DFT results

Calculations on a native zirconium interstitial in Sr6ZrO8 (No. 225) with hybrid DFT (HSE06) (remark: further charges may be stable) yield a (4+/3+) level relative to the valence band maximum of 3.46 eV and a (4+/3+) level's depth below the conduction band minimum of 1.84 eV.

Calculations on Ir2FeGa (No. 225) with DFT (r2SCAN) yield an unscreened Drude plasma frequency ħω_p of 4.42 eV, a lowest plasmon excitation energy of 21.04 eV, a percentage of solar radiation absorbed by an opaque slab of 48 %, a visible light transmittance of a 10 nm film of 16 % and an interband ε2 averaged over 800–2500 nm of 15.

With DFT (r2SCAN), we obtain for Al2O3 (No. 61) (T/K = 600) a cubic-to-harmonic force ratio in percent at classical thermal displacements of 14, a percentage share of four-phonon interactions in the scattering of heat-conducting phonons of 6 and a percentage of lattice thermal conductivity from wave-like tunnelling of 20.

With DFT (r2SCAN), we obtain for Ti5WIn2 (I4/mmm) an elastic tensor component C11 of 228 GPa, an elastic tensor component C12 of 70.2 GPa, an elastic tensor component C13 of 95.0 GPa, an elastic tensor component C33 of 174 GPa, an elastic tensor component C44 of 71.1 GPa and an elastic tensor component C66 of 48.2 GPa.